compound, space group, system, functional, remark, result
monoclinic Hf5O2N5, #12, -, r2SCAN meta-GGA, -, optical reflectivity R at 450 nm 22 %; optical reflectivity R at 550 nm 20 %; optical reflectivity R at 633 nm 20 %; optical reflectivity R at 650 nm 20 %
AgZnRhF6, P-31c, -, r²SCAN + SOC, -, r2SCAN-calculated gap including spin-orbit effects 2.18 eV
cubic Sc2AgSn, #225, -, r2SCAN meta-GGA, -, size of the spin moment per scandium atom with spin-orbit interaction included 0.37 μ_B; net spin moment with SOC 1.12 μB per formula unit
orthorhombic ScHfCu2Al4, #38, -, r2SCAN meta-GGA, -, number of 3p electrons per aluminum atom in filled states 2.5; centre of gravity of the occupied Al 3p states with respect to the Fermi energy -3.55 eV
Be8Si8Sb15Se, C2, -, HSEsol, -, volume 23.6 Å3/atom
amorphous Si oxynitride with 78% N, -, -, r²SCAN+rVV10, a learned potential made the glass; this method failed its lab check; its conductivities tend to be low, AF thermal conductivity at 300 K 1.33 W/m-K; thermal diffusivity (300 K) 0.666 mm²/s
monoclinic LaSiP3, #14, holes, HSE06 + SOC, -, maximum power factor per unit relaxation time (PF/τ) at 300 K 26 ×10¹⁰ W/(m K² s); maximum power factor per unit relaxation time (PF/τ) at 600 K 41 ×10¹⁰ W/(m K² s); maximum power factor per unit relaxation time (PF/τ) at 900 K 52 ×10¹⁰ W/(m K² s)
tetragonal LaPdIn5(001) surface, #123, "terminated by a half layer of Pd, with 2 In beneath", r2SCAN meta-GGA, -, specific surface energy 0.92 J/m²